Calculated properties

lanthanum nickel hafnium oxide (La2NiHfO6) in R-3 by HSE06 (remark: not the ground state) → total magnetic moment 2.0 μB per formula unit
YbCl2 in P42/mnm by r2SCAN → total magnetic moment 0.00 μB per formula unit
NaMnNbO4 in P4322 by PBE+U → total magnetic moment 0.00 μB per formula unit
Nb2FeGa3 in P63/mmc by HSE06 (remark: other calculations of this phase find no net moment) → total magnetic moment 2.62 μB per formula unit
La3Au3Bi4 intermetallic in I-43d by HSE06 → total magnetic moment 0.00 μB per formula unit
LiBePO4 in R3 by r2SCAN0 → total magnetic moment 0.00 μB per formula unit
NdPd2Ge2 in I4/mmm by r2SCAN (remark: another spin order may be lower) → total magnetic moment 3.37 μB per formula unit
NdNiGa2 intermetallic in Cmmm by r2SCAN (remark: 4f moments left out) → total magnetic moment 0.00 μB per formula unit
InAlSe2S in Cc by r2SCAN+rVV10 → total magnetic moment 0.00 μB per formula unit
MnNi2Cu intermetallic in I4/mmm by r2SCAN (remark: other calculations of this phase find no net moment) → total magnetic moment 4.53 μB per formula unit
Li2VI3F in Immm by PBEsol (remark: another spin order may be lower) → total magnetic moment 3.00 μB per formula unit
chromium nitride (Cr2N) in P-31m by r2SCAN+D3 (remark: in its own antiferromagnetic order) → total magnetic moment 0.00 μB per formula unit